Simulation summary

O'3-NaNiO2 in C2/m, at 300 K
functional: r²SCAN+U
median group velocity of heat-carrying phonons along the direction of highest thermal conductivity: 3.2 km s⁻¹
κ-weighted median phonon lifetime for transport along the most conductive direction: 3.9 ps

KGe3As3 in Pnma, at 600 K
functional: r²SCAN+rVV10
median heat-carrier speed in the least thermally conductive direction: 0.72 km s⁻¹
median lifetime of heat-carrying phonons along the direction of lowest thermal conductivity: 7.1 ps

LiMnC2O6 in P-1, at T = 300 K
functional: r²SCAN+U
median group velocity of heat-carrying phonons along the direction of highest thermal conductivity: 3.6 km s⁻¹
κ-weighted median phonon lifetime for transport along the most conductive direction: 3.4 ps

MnMgTeO6 in P-31c, at T = 300 K
functional: r²SCAN+U
median group velocity of heat-carrying phonons along the direction of highest thermal conductivity: 3.2 km s⁻¹
κ-weighted median phonon lifetime for transport along the most conductive direction: 11 ps

Ga2BiS4 in P4/nnc, at T = 300 K
functional: r2SCAN
median heat-carrier speed in the least thermally conductive direction: 1.5 km s⁻¹
median lifetime of heat-carrying phonons along the direction of lowest thermal conductivity: 47 ps

Fe2RbSe3 in Cmcm, at T = 300 K
functional: r²SCAN+rVV10
median group velocity of heat-carrying phonons along the direction of highest thermal conductivity: 1.2 km s⁻¹
κ-weighted median phonon lifetime for transport along the most conductive direction: 3.6 ps

Lu2CAt2 in P-3m1, at T = 600 K
functional: r²SCAN+rVV10
median heat-carrier speed in the least thermally conductive direction: 1.5 km s⁻¹
median lifetime of heat-carrying phonons along the direction of lowest thermal conductivity: 44 ps

Ga4HgAs4Se in R3m, at T = 300 K
functional: r²SCAN+rVV10
median heat-carrier speed in the least thermally conductive direction: 1.2 km s⁻¹
median lifetime of heat-carrying phonons along the direction of lowest thermal conductivity: 7.7 ps

BaCuO2 in Cmcm, at 300 K
functional: r2SCAN
median heat-carrier speed in the least thermally conductive direction: 1.8 km s⁻¹
median lifetime of heat-carrying phonons along the direction of lowest thermal conductivity: 4.9 ps

CrPS4 in P-1, at T = 600 K
functional: r²SCAN+rVV10
median group velocity of heat-carrying phonons along the direction of highest thermal conductivity: 3.2 km s⁻¹
κ-weighted median phonon lifetime for transport along the most conductive direction: 4.7 ps

SnMnO4 in Cmmm, at T = 600 K
functional: r²SCAN+U
median heat-carrier speed in the least thermally conductive direction: 3.0 km s⁻¹
median lifetime of heat-carrying phonons along the direction of lowest thermal conductivity: 6.6 ps

Sr5O(PO4)3 in P63/m, at 300 K
functional: r2SCAN
median group velocity of heat-carrying phonons: 2.8 km s⁻¹

PdHgP2O7 in C2/c, at T = 300 K
functional: r2SCAN
median group velocity of heat-carrying phonons: 1.9 km s⁻¹

CsHoSiS4 in P212121, at 600 K
functional: r²SCAN+rVV10
median group velocity of heat-carrying phonons along the direction of highest thermal conductivity: 1.2 km s⁻¹
κ-weighted median phonon lifetime for transport along the most conductive direction: 3.7 ps

Al4GeO8 in C2/m, at 300 K
functional: r2SCAN
median group velocity of heat-carrying phonons along the direction of highest thermal conductivity: 3.8 km s⁻¹
κ-weighted median phonon lifetime for transport along the most conductive direction: 6.9 ps

I-phase MoCu2S4, at T = 300 K
functional: r²SCAN+rVV10
median heat-carrier speed in the least thermally conductive direction: 1.4 km s⁻¹
median lifetime of heat-carrying phonons along the direction of lowest thermal conductivity: 43 ps